Li4FeSnO6 (space group C2) was studied in hybrid DFT (HSE06), where its maximum magnitude of the atomic-sphere moment μ(Fe) equals 3.35 Bohr magnetons. InAlY₃N₅ (space group No. 44) was studied in DFT (r2SCAN), where its mass per unit volume equals 6.029 g/cm3, its average distance from each atom to its closest neighbor equals 2.286 Å, its a-axis lattice constant equals 3.317 Å, its unit cell dimension b equals 4.780 Å, its lattice constant c equals 16.63 Å and its avg. distance from In to its 6 NNs equals 2.416 Å. Within r2SCAN+U, rhombohedral cuprous ferrite is found to have a bulk modulus B of 161 GPa. As measured, it has a bulk modulus of 156 GPa (delafossite, powder, 3rd-order Birch-Murnaghan fit, high-pressure XRD). Rb5ErHfMo6O24 (space group R-3c) was studied in hybrid DFT (HSE06) (remark: 4f levels left out), where its calculated electronic band gap equals 5.35 eV. A 2D sheet of scandium(III) selenide (Sc₂Se₃) (space group No. 166) (1-layer-thick film) was studied in HSE06+D3, where its average distance from each atom to its closest neighbor equals 2.648 Å, its distance between the outermost atomic planes equals 6.231 Å and its a-axis lattice constant equals 3.860 Å. the (110) TaHfBiO₆ surface (space group No. 33) was studied in DFT (r2SCAN), where its γ_surf equals 0.80 J m⁻². Within DFT (r2SCAN), MgAg₂SiSe₄ (space group No. 7) is found to have a bulk modulus B of 51 GPa. Within DFT (PBEsol), SnFe₂Mn (space group No. 123) is found to have a V/N of 12.7 Å³ per atom. C4H10CaN2O10 (space group C2/c) was studied in r2SCAN+rVV10, where its Pugh's ductility index (B/G) equals 2.37, its speed of longitudinal sound waves equals 4.83 km s⁻¹, its transverse elastic wave velocity vt equals 2.51 km s⁻¹, its mean acoustic wave velocity equals 2.81 km s⁻¹, its Debye temperature (ΘD) equals 401 K and its theoretical minimum κL equals 1.3 W/m-K. Within DFT (r2SCAN), non-crystalline Ni₅₉P₁₈Fe₁₇Co₆ (remark: a learned potential made the glass) is found to have a cv (harmonic, 100 K) of 0.247 J g⁻¹ K⁻¹, a cv (harmonic, 150 K) of 0.335 J g⁻¹ K⁻¹, a cv (harmonic, 200 K) of 0.382 J g⁻¹ K⁻¹, a cv (harmonic, 250 K) of 0.409 J g⁻¹ K⁻¹, a cv (harmonic, 300 K) of 0.426 J g⁻¹ K⁻¹ and a cv (harmonic, 400 K) of 0.443 J g⁻¹ K⁻¹. Cd2SeS (space group I-42d) was studied in r2SCAN and r2SCAN+rVV10, where its static εr equals 9.4. RbHoSnTe3 (space group P21/m) was studied in r2SCAN+rVV10 (remark: 4f levels left out), where its calculated electronic band gap equals 1.10 eV.